Computed values

revPBE gives CuAu-ordered GaInSb$_{2}$ a unit cell volume (4 atoms) of 135.8 Å³ and a volume per atom of 33.94 Å³.